- SrAu$_{2}$ in Fd-3m, No. 227: PBEsol enthalpy of formation -0.58 eV per atom
- HfZnGa in P6$_{3}$/mmc, No. 194: r²SCAN plasma frequency 4.40 eV, √⟨v_F²⟩ 6.17 ×10⁵ m/s, ρλ 17.0 ×10⁻¹⁶ Ω m², lowest Drude plasma frequency 3.38 eV, largest principal plasma frequency 5.94 eV, best-axis ρλ 10.6 ×10⁻¹⁶ Ω m²
- HgSn$_{4}$Se$_{5}$ in I4/m, No. 87: PBEsol density of states within about 0.2 eV of the Fermi energy 0.287 states/eV per atom, Hill shear modulus 19.41 GPa, Young's modulus E in the Hill approximation 52.26 GPa, elastic stiffness constant C$_{11}$ 93.50 GPa, elastic stiffness constant C$_{12}$ 40.32 GPa, elastic stiffness constant C$_{13}$ 29.12 GPa
- LaPt$_{2}$Sb in Pnma, No. 62: r²SCAN N(E$_{F}$) with SOC 0.17 per eV per atom